Computed values

CrTi₂N in P3̄m1 by HSE06 -> magnetic moment 0.00 μB per atom